{"formula": "MoPd4", "sg": "R-3m", "case": "+0.75% biaxial strain in the (0001) plane", "xc": "DFT (r2SCAN)", "lowest q = 0 optical phonon frequency ν_opt (minus sign if imaginary) [cm-1]": 54.95}
{"formula": "Al2CO", "sg": "I-42d", "xc": "MACE-MPA-0 (machine-learned potential)", "elastic modulus C44 [GPa]": 107.4, "isotropic Poisson ratio (VRH)": 0.270}
{"formula": "Co2NiAl", "sg": "P4/mmm", "xc": "MACE-MPA-0 (machine-learned potential)", "V/N [A^3/atom]": 11}
{"formula": "LaScNi10", "sg": "Pmmm", "xc": "DFT (r2SCAN)", "unsigned quadrupole coupling constant (QCC) of Sc [MHz]": 21.0, "highest-frequency Sc NQR line [MHz]": 4.50}
{"formula": "IrInSn₃", "sg": "Pmma", "xc": "DFT (r2SCAN)", "indium electric field gradient (Vzz) [×10²¹ V/m²]": 15.9, "EFG asymmetry parameter η at the In site": 0.36, "unsigned quadrupole coupling constant (QCC) of In [MHz]": 296, "highest-frequency In NQR line [MHz]": 48.9}
{"formula": "TaAsO4", "sg": "P-1", "xc": "DFT (r2SCAN)", "Frohlich constant for electrons": 2.88, "electron polaron binding energy [meV]": 227, "hole Fröhlich coupling constant": 3.56, "Eb (hole polaron) [meV]": 286}
{"formula": "Tb₂Pd₂Sn", "sg": "P4/mbm", "xc": "DFT (r2SCAN)", "V/N [A^3/atom]": 22}
{"formula": "melilite-type Eu₂MgSi₂O₇", "xc": "PBEsol+U", "wavenumber ν̃ of the most intense IR line [cm-1]": 964, "absolute infrared intensity of the most intense band [km/mol]": 1421, "summed IR intensity ΣI_IR [km/mol]": 6921, "maximum polar LO phonon wavenumber [cm-1]": 1044}
{"formula": "ScP₃O₉", "sg": "Cc", "xc": "DFT (r2SCAN)", "modulus of rigidity [GPa]": 39, "E [GPa]": 93}
{"formula": "Si₂GeAl", "sg": "Cm", "xc": "rMS-RPBEl", "density of states within about 0.2 eV of the Fermi energy [states/eV per atom]": 0.335, "mean magnitude of the group velocity on the Fermi surface [10⁵ m/s]": 9.022}
{"formula": "monolayer PdSe2 on Rh(100)", "xc": "r²SCAN+rVV10", "remark": "the sheet didn't stay whole", "energy per unit area to separate the interface into unrelaxed slabs [J/m²]": 2.326, "interfacial spacing [Å]": 2.024, "WF of the contact [eV]": 5.192, "VL shift on addition of the two-dimensional layer [eV]": -0.057}
{"formula": "TaN (112̄0) [P6̄2m] on a Td-WTe₂ (001) substrate", "xc": "r²SCAN+rVV10", "minimum interfacial distance [Å]": 3.15}
{"formula": "Ga2GeO5", "sg": "Pnnm", "xc": "DFT (r2SCAN)", "net magnetization [μB per atom]": 0.0}
{"formula": "Cr (110) on top of ZrO₂ (100) (polar orthorhombic hafnia structure)", "xc": "r²SCAN+rVV10 with HSE06 band edges", "n-SBH [eV]": 1.28}
{"formula": "Sr2YGaTe5", "sg": "Cmc21", "xc": "hybrid DFT (HSE06)", "calculated Eg [eV]": 1.2}
{"formula": "Ti5Sb", "sg": "P-62m", "xc": "DFT (r2SCAN)", "total spin mag. moment incl. SO coupling [μB per formula unit]": 0.10}
{"formula": "Ca₃WO₆", "sg": "P2₁/c", "case": "temperature: 300", "xc": "r²SCAN+U", "phonon thermal conductivity κph in the direction where it is highest, from the Boltzmann equation with r2SCAN+U at 300 K [W/m·K]": 2.75, "average lattice thermal conductivity of the isotopically pure crystal at 300 K (BTE, r2SCAN+U) [W/m·K]": 2.61, "relative weight of four-phonon processes in the scattering of heat-conducting phonons at 300 K (r2SCAN+U Boltzmann transport) [%]": 19.8, "phonon mean free path at 50% cumulative lattice thermal conductivity at 300 K (BTE, r2SCAN+U) [nm]": 16.3, "lattice thermal conductivity along the a axis at 300 K from the Boltzmann transport equation with r2SCAN+U [W/m·K]": 2.51, "lattice thermal conductivity along the b axis at 300 K (BTE, r2SCAN+U) [W/m·K]": 2.59}
{"formula": "ZrTiSi₂", "sg": "Pmn2₁", "xc": "DFT (PBEsol)", "incompressibility [GPa]": 153}
{"formula": "PdPtSb₄", "sg": "P2₁/c", "xc": "DFT (r2SCAN)", "ρ × λ (worst axis) [×10⁻¹⁶ Ω m²]": 53.5}
{"formula": "V₂PtN", "sg": "R3̄m", "xc": "r²SCAN+SOC", "μ_orb of V (spins ∥ c) [μ_B]": -0.004, "orbital moment μL of V for spins parallel to the a axis [μ_B]": 0.008, "orbital moment μL of Pt for spins parallel to the a axis [μ_B]": -0.001}
{"formula": "K₂UGeO₆", "sg": "P4₂/m", "xc": "hybrid DFT (HSE06)", "calculated Eg [eV]": 4.3}
{"formula": "PrCoSi", "sg": "P4/nmm", "xc": "DFT (PBEsol)", "lattice parameter along the a axis [Å]": 3.936, "length of lattice vector c [Å]": 6.761, "crystallographic density Dx [g/cm^3]": 7.227, "nearest-neighbor distance averaged over all atoms [Å]": 2.522, "observed": "a = 4.035, c = 6.934 Å (PbFCl type)"}
{"formula": "Ru2HfSi", "sg": "Fm-3m", "xc": "DFT (r2SCAN)", "shortest Ru–Hf bond length [Å]": 2.66, "shortest Ru–Si bond length [Å]": 2.66}
{"formula": "RhPd4Ni4", "sg": "I4/mmm", "case": "(110) surface, 16.8 Å film", "xc": "DFT (r2SCAN)", "density of states within about 0.2 eV of the Fermi energy [states/eV per atom]": 0.967, "spin polarisation near the Fermi level [%]": -73.09, "max. atomic spin moment ms [μ_B]": 1.119}
{"formula": "HfCoGa2", "sg": "I4mm", "xc": "DFT (r2SCAN)", "density of states at the Fermi level with spin-orbit coupling [per eV per atom]": 0.41}
{"formula": "KBaHg₄", "sg": "Imm2", "xc": "DFT (r2SCAN)", "mean ε2 over 800–2500 nm (interband only, no Drude term)": 26}
{"formula": "K₃LiIrO₄", "sg": "C2/c", "case": "evaluated at temperature T = 300 K", "xc": "DFT (r2SCAN)", "median mean free path Λ of thermal energy carriers [nm]": 9.7, "median speed of heat-carrying phonons [km s⁻¹]": 2.3, "median lifetime of heat-carrying phonons [ps]": 3.9}
{"formula": "RbNa4Ag3F12", "sg": "Im-3", "xc": "DFT (r2SCAN)", "Rb 4p electron count per atom (filled states)": 6.0, "Rb 4p-band center vs. EF (occupied states) [eV]": -8.64, "Ag 4d electron count per atom (filled states)": 9.0, "Ag 4d-band center vs. EF (occupied states) [eV]": -3.38, "F 2p electron count per atom (filled states)": 5.6, "F 2p-band center vs. EF (occupied states) [eV]": -3.23}
{"formula": "W₃(PO₄)₂(P₂O₇)₃", "sg": "P3̄c1", "xc": "r²SCAN+rVV10", "enthalpy of formation [eV atom⁻¹]": -2.2}
{"formula": "I4/mmm In(110) on R-3c AlF3(10-14)", "xc": "r²SCAN+rVV10", "remark": "this method failed a lab check: work of separation", "work of separation (WoS) [J/m²]": 0.18}
{"formula": "Sr2Rh2Zn", "sg": "Immm", "xc": "DFT (r2SCAN)", "avg. Bader vol. (Sr) [Å^3]": 19.3, "avg. Bader vol. (Rh) [Å^3]": 27.0, "avg. Bader vol. (Zn) [Å^3]": 19.4}
{"formula": "LaSeF", "sg": "P6₃/mmc", "case": "under biaxial strain of +2% in the (0001) plane", "xc": "DFT (PBEsol)", "lowest q = 0 optical phonon frequency ν_opt (minus sign if imaginary) [cm-1]": 76.98, "average high-frequency dielectric constant": 6.502, "directionally averaged long-wavelength refractive index": 2.550}